Ru3Zn [I4/mmm] was studied in HISS+SOC, where its conventional cell volume equals 105.5 Å³, its number of atoms in the cell equals 8 and its volume per atom equals 13.19 Å³. Within DFT-HSE06, beta-tellurium(VI) oxide is found to have a conventional cell volume (hexagonal axes) of 276.9 Å³ and a number of formula units Z of 6.